Calculations on Mn4CoGa in Imm2 with r²SCAN yield a calculated band gap of 0.00 eV.

Calculations on CaRhAs in P213 with r²SCAN yield a calculated band gap of 0.00 eV.

With HSE06@PBE, we obtain for MgHgSe2 in P3m1 a calculated band gap of 1.09 eV.

With r²SCAN, we obtain for Ba3W2O9 in R-3c a calculated band gap of 3.93 eV.